Calculated properties

Within DFT-r2SCAN, TiFe₄Al₃ (P4/mmm) is found to have a computed band gap of 0.00 eV.
AcFe₃(BO₃)₄ (R32) was studied in r2SCAN+U, where its electron mass (in the ab plane) equals 50 m_e.
Rh₅Ga₂P (Pbam) was studied in DFT-r2SCAN, where its mean Bader basin volume (Rh) equals 15.1 Å³, its mean Bader basin volume (Ga) equals 10.7 Å³ and its mean Bader basin volume (P) equals 11.7 Å³.
Within WC, SmRhO₃ (Pnma) is found to have a net magnetic moment of 1.00 μB per atom.